Simulation summary

## cubic boron nitride (BN) in F-43m, no. 216, carriers: holes
a thermal average over PBEsol's bands (fitted to HSE06's, with spin-orbit coupling) results
holes' conductivity mass on HSE06's bands: 0.776 mₑ